Reported measurements

composition & method & cell volume V [Å³] \\
\hline
Mo15Se19 (β, R-3c, hexagonal axes, Z = 6) & experiment & 4589 \\